Calculated properties

| Crystal | Space group | Functional | Result |
|---|---|---|---|
| CTe2 | P4_2/mnm | HSE06+D3 | conventional cell volume (6 atoms) 242.1 Å³ |
| intermetallic Al5Co2MnNi2 | P4/mmm | DFT-PBEsol | conventional cell volume (10 atoms) 117.0 Å³ |
| intermetallic Y3Zn2 | P4/mbm | DFT-r2SCAN | conventional cell volume (10 atoms) 253.0 Å³ |
| O2Si | P2_1 | DFT-r2SCAN | conventional cell volume 156.0 Å³; number of atoms in the cell 12; volume per atom 13.00 Å³ |